Simulation summary

Compound & Symmetry & Case & Theory & V/N [Å³ per atom] \\
\hline
PuSnOSe2 & P4/nmm & - & r2SCAN+rVV10 & 21.9 \\
SiGeO4 & P1 & ε_biax = -0.5% in the (100) plane & rigid-ion Morse (force field) & 13.3 \\